Ti6Mo2CuNi3 (I4mm) by DFT-PBEsol (remark: doubtful: the cell and its end members may not have kept one structure) => Ti3MoCu2–Ti3MoNi2 mixing energy (P4/mmm endmembers as reference) 2.603 meV/atom